When CaTaO2N in Pmc2_1 (at 600 K) is calculated with r²SCAN, the median heat-carrier MFP is 6.0 nm, the median group velocity v_g of the heat carriers is 3.1 km s⁻¹ and the median τ of heat-carrying phonons is 2.3 ps. When CaYCu2 in P4/mmm is calculated with r²SCAN, the principal EFG component V_zz at the Cu site is -1.63 ×10²¹ V/m², the η_Q(Cu) is 0.00, the absolute value of eQV_zz/h at the copper nucleus is 8.70 MHz and the highest Cu NQR frequency is 4.35 MHz. When CuTeSe2 in Cm is calculated with r2SCAN+rVV10, the ε′(633 nm) is 5.4 and the Im(ε) at 633 nm is 13. When LaMgPd2Ga intermetallic in I-4m2 is calculated with r²SCAN, the reflectance at 450 nm is 41 %, the reflectance at 550 nm is 57 %, the reflectance at 633 nm is 64 % and the reflectance at 650 nm is 65 %. When SrMg9Cu3 intermetallic in C2/m is calculated with r²SCAN (remark: metallic, and in good metals electrons carry most of the heat), the K/μ is 1.99, the longitudinal wave speed c_L is 4.99 km s⁻¹, the shear-wave speed c_s is 2.74 km s⁻¹, the average sound speed v_avg is 3.05 km s⁻¹, the Debye characteristic temperature is 331 K and the minimum lattice thermal conductivity κ_min is 0.77 W m-1 K-1. We ran r²SCAN on the sodium erbium molybdenum oxide Na5ErMo4O16 in I4_1/a and found that its strongest IR peak position is 768 cm⁻¹, its integrated IR intensity (strongest peak) is 4723 km/mol, its total infrared intensity is 14957 km/mol and its highest polar LO phonon frequency is 950 cm⁻¹. When ErPd2Sn in Fm-3m is calculated with r²SCAN, the reflectance at 450 nm is 27 %, the reflectance at 550 nm is 57 %, the reflectance at 633 nm is 59 % and the reflectance at 650 nm is 61 %. When Ir2PdZn4 intermetallic in I4/mmm is calculated with r²SCAN, the shortest Ir–Zn bond length is 2.57 Å and the shortest Pd–Zn bond length is 2.57 Å. When Mo6CuAl intermetallic in Pm-3 is calculated with HSE12s, the calculated band gap is 0.00 eV. When a H interstitial defect (H_i) in wurtzite BeSe is calculated with HSE, the (-1/+1) transition level above the valence band is 1.47 eV and the (-1/+1) transition level below the conduction band is 2.65 eV. When the barium magnesium gold arsenide Ba2MgAu3As4 in P-4m2 is calculated with r²SCAN, the imaginary part of the interband dielectric function at 3 eV is 12 and the imaginary part of the interband dielectric function at 5 eV is 7.4. When Cu2AlBSe4 in I-4 is calculated with r²SCAN, the optical dielectric constant calculated with r2SCAN is 7.82. When MgScSn2 in P4/mmm is calculated with MACE-MPA-0 (machine-learned potential), the V/N is 22.8 Å3/atom. When the magnesium manganese iron oxide Mg30MnFeO32 in Pmmm (at 600 K) is calculated with r2SCAN+U, the upper cut-off frequency enclosing 50% of the integrated spectral thermal conductivity κ(ω) for 100 nm grains is 145 cm⁻¹ and the upper cut-off frequency enclosing 90% of the integrated spectral thermal conductivity κ(ω) for 100 nm grains is 396 cm⁻¹. We ran r²SCAN on Th7Ir3 intermetallic in P6_3mc and found that its imaginary part of the interband dielectric function at 3 eV is 12 and its imaginary part of the interband dielectric function at 5 eV is 11. When Ta2V4W5 intermetallic in P-1 is calculated with r²SCAN, the tantalum 5d occupation number per atom is 4.1, the Ta 5d-band center vs. E_F (occupied states) is -2.06 eV, the vanadium 3d occupation number per atom is 3.9, the V 3d-band center vs. E_F (occupied states) is -1.43 eV, the tungsten 5d occupation number per atom is 5.0 and the W 5d-band center vs. E_F (occupied states) is -2.44 eV. When the cerium platinum hydride CePtH5 in Imm2 is calculated with r²SCAN, the energy offset ΔE to the next same-spin valence band is 0.42 eV. When the lanthanum zinc gallium germanide La2Zn4GaGe3 in P-4m2 is calculated with r²SCAN, the lanthanum 5d occupation number per atom is 2.3, the La 5d-band center vs. E_F (occupied states) is -3.22 eV, the lanthanum 4f occupation number per atom is 0.2, the La 4f-band center vs. E_F (occupied states) is -1.78 eV, the zinc 3d occupation number per atom is 9.9 and the Zn 3d-band center vs. E_F (occupied states) is -8.17 eV. When the Au3Sr/HfSiO4 interface is calculated with r²SCAN (remark: a learned potential made the glass), the Φ_m,vac (separated metal slab) is 2.38 eV and the work of separation with slabs frozen at the interface geometry is 1.40 J m⁻². When GaSnBi2 in P4/mmm is calculated with r2SCAN+rVV10, the orbital-resolved DOS at E_F for Ga 4s (eV⁻¹ per Ga atom) is 0.11, the orbital-resolved DOS at E_F for Ga 4p (eV⁻¹ per Ga atom) is 0.22, the orbital-resolved DOS at E_F for Sn 5s (eV⁻¹ per Sn atom) is 0.081, the orbital-resolved DOS at E_F for Sn 5p (eV⁻¹ per Sn atom) is 0.51, the orbital-resolved DOS at E_F for Bi 6s (eV⁻¹ per Bi atom) is 0.040 and the orbital-resolved DOS at E_F for Bi 6p (eV⁻¹ per Bi atom) is 0.51. When La2Au4ZnGaIn2 in C222 is calculated with HISS, the calculated band gap is 0.00 eV. When MgZr2Pt9 intermetallic in P4/mmm is calculated with r²SCAN, the imaginary part of the interband dielectric function at 0.5 eV is 29, the imaginary part of the interband dielectric function at 0.75 eV is 20, the imaginary part of the interband dielectric function at 1 eV is 19, the imaginary part of the interband dielectric function at 1.25 eV is 22, the imaginary part of the interband dielectric function at 1.5 eV is 25 and the imaginary part of the interband dielectric function at 2 eV is 39. We ran r2SCAN+rVV10 on bixbyite-type Sc2O3(110) with a V(110) overlayer and found that its interfacial separation is 1.66 Å. When the potassium indium neptunium iodide KIn2NpI6 in R3 is calculated with r2SCAN+U, the magnetization is 0.097 T.